{"compound": "HfNbFe3Ru", "space_group": "R3m", "system": "double counting: fixed, bands: r2scan, kelvin: 600", "method": "r2SCAN+DMFT at 600 K with a fixed double counting", "magnetic-ion contribution to the states at the poorer edge of the DMFT gap (0 if there is no gap or a wide band sets it) [%]": 0.00}
{"compound": "W2Mo2Mn3", "space_group": "P6/mmm", "system": "double counting: fixed, bands: pbesol, kelvin: 600", "method": "PBEsol+DMFT at 600 K with a fixed double counting", "magnetic-ion contribution to the states at the poorer edge of the DMFT gap (0 if there is no gap or a wide band sets it) [%]": 0.00}
{"compound": "Mn4Fe2Ga3", "space_group": "P-3m1", "method": "r2SCAN+DMFT at 600 K with a fixed double counting", "magnetic-ion contribution to the states at the poorer edge of the DMFT gap (0 if there is no gap or a wide band sets it) [%]": 0.00, "mean persistent Mn moment (DMFT) [μ_B]": 2.79}
{"compound": "TaFe3", "space_group": "R-3m", "system": "double counting: fixed, kelvin: 600", "method": "r2SCAN+DMFT at 600 K with a fixed double counting", "magnetic-ion contribution to the states at the poorer edge of the DMFT gap (0 if there is no gap or a wide band sets it) [%]": 0.00}
{"compound": "Lu3Co13B2", "space_group": "Cmmm", "system": "double counting: fixed, bands: pbesol, kelvin: 600", "method": "PBEsol+DMFT at 600 K with a fixed double counting", "magnetic-ion contribution to the states at the poorer edge of the DMFT gap (0 if there is no gap or a wide band sets it) [%]": 0.00}
{"compound": "Sr4Nb5O15", "space_group": "C2/m", "method": "r2SCAN+DMFT at 600 K", "magnetic-ion contribution to the states at the poorer edge of the DMFT gap (0 if there is no gap or a wide band sets it) [%]": 0.00}
{"compound": "WFe14Al", "space_group": "P4/mmm", "method": "PBEsol+DMFT at 600 K with a fixed double counting", "magnetic-ion contribution to the states at the poorer edge of the DMFT gap (0 if there is no gap or a wide band sets it) [%]": 0.00, "mean persistent Fe moment (DMFT) [μ_B]": 1.66}
{"compound": "HfMn2B4", "space_group": "Immm", "system": "double counting: fixed, bands: r2scan, kelvin: 600", "method": "r2SCAN+DMFT at 600 K with a fixed double counting", "magnetic-ion contribution to the states at the poorer edge of the DMFT gap (0 if there is no gap or a wide band sets it) [%]": 0.00}